DFT results

At the vdW-DF-cx level, BaSrAuZn [R3m] shows a unit cell volume (hexagonal axes) of 424.5 Å³, a number of atoms in the cell of 12 and a volume per atom of 35.38 Å³.

According to rev-vdW-DF2, 2H-MoTe2 has a unit cell volume of 153.1 Å³, a number of atoms in the cell of 6 and a volume per atom of 25.52 Å³.